Calculated properties

Calculations on C₁₂H₁₈N₄Se₂ (C2/c) with r2SCAN + SOC yield a valence spin splitting of 0.00 meV, a valence spin splitting coefficient α of 0.00 eV Å, a conduction spin splitting of 0.00 meV and a conduction spin splitting coefficient α of 0.00 eV Å.
Calculations on C10H12N4O4 (P21) with r2SCAN + SOC yield a valence spin splitting of 0.00 meV and a conduction spin splitting of 0.00 meV.